DFT results

Crystal, Symmetry, Functional, Result
FeCo5Te6, R-3, HSE, conventional cell volume (hexagonal axes) 621.1 Å³; number of atoms in the cell 36; volume per atom 17.25 Å³
GaIn₄P₃As₂, "R3m, rhombohedral", GGA-PBEsol, conventional cell volume (hexagonal axes) 763.3 Å³; number of atoms in the cell 30